{"compound": "V-phase Ti4Ni4Si7", "method": "r2SCAN meta-GGA", "mean Bader charge (Ti) [e]": 1.30, "mean Bader charge (Ni) [e]": -0.69, "mean Bader charge (Si) [e]": -0.35}
{"compound": "monoclinic KYb(NH2)4", "space_group": "C2/c, monoclinic", "method": "r2SCAN meta-GGA", "energy above hull [meV/atom]": 0.0, "cohesive energy [eV/atom]": 3.47, "density [g/cm³]": 3.06, "formation energy with spin-orbit coupling [eV/atom]": -0.565}
{"compound": "Ag(111) bonded to Sc2Si2O7(111) (thortveitite structure)", "method": "r2SCAN+rVV10", "spacing [Å]": 2.33}
{"compound": "rhombohedral CdIn4As4Se", "space_group": "R3m, rhombohedral", "system": "(01-120) facet, CdIn4As4Se termination above CdIn4As4Se, from the bulk band edges", "method": "HSE06 hybrid DFT", "surface ionization energy [eV]": 5.2}
{"compound": "rhombohedral Pd3In2Se2", "space_group": "R-3m, rhombohedral", "method": "r2SCAN meta-GGA", "unscreened plasma energy of free electrons [eV]": 2.90, "least unscreened plasma energy over polarisations [eV]": 2.79, "lowest plasmon [eV]": 12.60, "sunlight absorbed by an opaque piece [%]": 49, "daylight through a 10 nm film [%]": 34, "width of hyperbolic range [eV]": 0.00}
{"compound": "cubic CuAu3", "space_group": "Pm-3m, cubic", "method": "r2SCAN meta-GGA", "states at the Fermi level [per eV per atom]": 0.27}
{"compound": "Ta2V2AuC3", "space_group": "P63/mmc", "method": "r2SCAN meta-GGA", "field gradient Vzz (V) [×10²¹ V/m²]": 1.25, "field gradient's asymmetry (V)": 0.20}
{"compound": "triclinic W6Mo3Cr3C7N5", "space_group": "P1, triclinic", "system": "(001) biaxial strain, ε = +0.5%", "method": "HSE06 hybrid DFT", "density of states within about 0.4 eV of the Fermi level [states/eV per atom]": 0.263, "energy relative to the unstrained cell [meV/atom]": 1.193, "mean in-plane stress, positive in tension [GPa]": 4.043}